Simulation summary

Crystal & Space group & Method & Result \\
\hline
Pb$_{2}$MgMoO$_{6}$ & C2/m & MACE-MPA-0 (machine-learned potential) & unit cell volume 262.0 Å³; number of formula units Z 2 \\
LaCoAl4 & Cmcm & r²SCAN & cell volume V (Z = 4) 438.6 Å³ \\
C$_{12}$H$_{13}$B$_{2}$N & P$\bar{1}$ & r2SCAN+rVV10 & unit cell volume (56 atoms) 502.3 Å³ \\
TlFeO2 & P42/mnm & r2SCAN+U & cell volume V (Z = 12) 1039 Å³ \\
CsCl-type RuSi & - & RPBE & unit cell volume 25.64 Å³; number of atoms in the cell 2; volume per atom 12.82 Å³ \\
Pd$_{2}$NbIn & P4/mmm & r²SCAN & unit cell volume (4 atoms) 67.08 Å³ \\
RbLaTc2O6 & P4/mmm & r²SCAN & unit cell volume 126.2 Å³; number of atoms in the cell 10 \\
Ba2Pt5Si & I4mm & r²SCAN & unit-cell volume 364.2 Å³; number of atoms in the cell 16 \\
Ba$_{3}$MgTe$_{2}$F$_{4}$ & I$\bar{4}$m2 & r²SCAN & conventional cell volume 515.4 Å³; number of atoms in the cell 20 \\
AlF3 & P42/mnm & GGA-PBEsol & conventional cell volume 168.0 Å³; number of atoms in the cell 16; volume per atom 10.50 Å³ \\
ordered Ta$_{0.5}$Nb$_{0.5}$Au & P4/mmm & MS0 & unit cell volume 67.60 Å³; number of atoms in the cell 4 \\
Hf$_{3}$TiO$_{8}$ & C222 & MACE-MPA-0 (machine-learned potential) & cell volume V 327.0 Å³; number of formula units Z 2 \\
4H-ZnS & - & MACE-MPA-0 (machine-learned potential) & cell volume 161.9 Å³; number of formula units Z 4 \\
CeNiSi & P6$_{3}$/mmc & r²SCAN & unit cell volume (Z = 2) 111.5 Å³ \\
double perovskite LiLa$_{2}$RuO$_{6}$ & - & r²SCAN & volume of the conventional unit cell 245.6 Å³; number of atoms in the cell 20 \\
Ag$_{4}$CdHgBr$_{8}$ & Amm2 & GFN1-xTB (tight binding) & volume of the unit cell 940.9 Å³; number of formula units Z 2 \\
TiZr$_{3}$Pt$_{4}$ & Pmmm & PET-OMat-S (machine-learned potential) & unit cell volume 146.4 Å³; number of formula units Z 1 \\
3C-GaP & - & r²SCAN & volume of the unit cell 162.1 Å³; number of atoms in the cell 8 \\
La$_{11}$Se & P4/nmm & r2SCAN+rVV10 & volume of the conventional unit cell 905.3 Å³; number of formula units Z 2 \\
Lu & P6$_{3}$/mmc & r2SCAN+D4 & cell volume V (2 atoms) 58.22 Å³ \\
rock-salt YSe & Fm-3m & vdW-DF-cx & cell volume (Z = 4) 187.7 Å³ \\
In$_{3}$B$_{4}$ & C2/m & r²SCAN & unit cell volume (Z = 18) 2020 Å³ \\
alpha-NaHg & - & PET-OMat-S (machine-learned potential) & unit-cell volume (16 atoms) 425.0 Å³ \\
Ni$_{3}$PdSi$_{8}$ & Pm$\bar{3}$m & PET-OMat-S (machine-learned potential) & cell volume V (12 atoms) 168.7 Å³ \\